1. potassium zinc antimonide KZnSb (space group P63/mmc): AFQMC on cohesion (against r2SCAN) AFQMC correction to the cohesive energy 0.01 eV/atom
2. rutile SnO2 (space group P42/mnm): AFQMC on cohesion (against r2SCAN) AFQMC correction to the cohesive energy 0.04 eV/atom